Pt1 S4 W1 in P2/m was studied in rev-vdW-DF2, where its conventional cell volume equals 113.4 Å³, its number of formula units Z equals 1 and its volume per atom equals 18.90 Å³.